- Ba5TeS4 in I4/m: r²SCAN+rVV10 volume of the conventional unit cell 696.2 Å³, number of formula units Z 2
- La3RuAg in Cmcm: r²SCAN+rVV10 unit cell volume (Z = 4) 579.8 Å³
- SnO in Pmn21: PBE+D3(BJ) volume of the conventional unit cell 74.16 Å³, number of formula units Z 2
- CrNiSi in Imma: DFT (r2SCAN) cell volume (12 atoms) 143.4 Å³
- 2H-zinc sulfide: PBE+D3(BJ) volume of the conventional unit cell (Z = 2) 77.60 Å³
- CaNiO2 in P4/mmm: hybrid DFT (HSE06) unit cell volume (Z = 1) 45.79 Å³, volume per atom 11.45 Å³
- C2N2Se3 in Pnma: SevenNet-l3i5+D3(BJ) (machine-learned potential) unit cell volume 568.6 Å³, number of atoms in the cell 28, volume per atom 20.31 Å³
- Ta2WMoC4 in Pmm2: DFT (r2SCAN) unit cell volume 87.40 Å³, number of formula units Z 1
- Ba2Mg3O5 in Cmc21: r²SCAN+rVV10 unit cell volume (160 atoms) 2296 Å³
- HfPtSi in F-43m: DFT-PBE volume of the conventional unit cell (Z = 4) 226.6 Å³
- LuAl2N3 in Imm2: SCAN+rVV10 unit-cell volume (12 atoms) 145.2 Å³, volume per atom 12.10 Å³
- Al3InB2N6 in P1: DFT-PBEsol unit-cell volume 112.1 Å³, number of formula units Z 1, volume per atom 9.342 Å³
- L12 Fe3Ga in Pm-3m: DFT (r2SCAN) cell volume V 48.28 Å³, number of formula units Z 1
- technetium carbide in Pm-3m: DFT (r2SCAN) volume of the conventional unit cell 68.64 Å³, number of formula units Z 3, volume per atom 11.44 Å³
- Sc2TiN3 in I4/mmm: SevenNet-l3i5 (machine-learned potential) unit cell volume 130.0 Å³, number of formula units Z 2, volume per atom 10.83 Å³
- S in P3221: rVV10 (remark: doubtful: it relaxed to a cell whose proportions differ from the given one's by over 8%) unit cell volume 216.7 Å³, number of atoms in the cell 9
- AgBOS in P21: r²SCAN+rVV10 unit cell volume 125.3 Å³, number of formula units Z 2
- HfTiRu in Cmcm: MACE-MPA-0 (machine-learned potential) volume of the unit cell 203.0 Å³, number of formula units Z 4
- L12 MgAg3: EAM (force field) unit cell volume 72.69 Å³, number of atoms in the cell 4
- potassium orthogermanate in C2/c: DFT-PBE volume of the conventional unit cell 701.3 Å³, number of atoms in the cell 36
- AgMg2AlSe4 in Pmn21: DFT (r2SCAN) cell volume (16 atoms) 408.6 Å³, volume per atom 25.54 Å³
- Lu2Zr2O7 pyrochlore: r²SCAN+rVV10 unit-cell volume (Z = 8) 1115 Å³, volume per atom 12.66 Å³
- MnC18N5H16O4 in P-1: r²SCAN+rVV10 cell volume (44 atoms) 411.5 Å³
- rhombohedral aluminum fluoride: DFT-PBE conventional cell volume (hexagonal axes) 278.9 Å³, number of formula units Z 6, volume per atom 11.62 Å³
- Tl3InP2As2 in C2: PET-OMAD-S (machine-learned potential) cell volume V 451.5 Å³, number of formula units Z 2
- Mn2Fe2PdNi3 in Pmmm: DFT-PBE conventional cell volume 99.77 Å³, number of formula units Z 1, volume per atom 12.47 Å³
- Ir4SO3Cl4 in P3m1: DFT (LDA) (remark: doubtful: it relaxed to a cell whose proportions differ from the given one's by over 8%) volume of the conventional unit cell 181.1 Å³, number of atoms in the cell 12, volume per atom 15.09 Å³
- TaWMoSi6 in Fmm2: DFT-PBEsol unit cell volume (Z = 4) 492.0 Å³
- NiWO4 in P2/c: DFT-PBEsol volume of the unit cell (Z = 2) 124.3 Å³
- SrCa2PbTe3Se in Pm: r²SCAN-L unit cell volume (Z = 1) 261.9 Å³, volume per atom 32.73 Å³
- silver metavanadate in Im-3: DFT-PBEsol volume of the unit cell 408.1 Å³, number of formula units Z 8
- Ba3Gd2Y2O9 in R3: DFT (r2SCAN) volume of the conventional unit cell (hexagonal axes) 831.8 Å³, number of atoms in the cell 48, volume per atom 17.33 Å³